SrPt2Ga2 (I4/mmm) by DFT-r2SCAN => Ga quadrupolar coupling constant CQ (absolute value) 5.22 MHz, highest Ga NQR frequency 2.61 MHz
Ca₁₆Ge₁₆PN₃₁(1 1 1̄) surface (C2, no. 5) by DFT-r2SCAN => surface energy per unit area 1.29 J/m2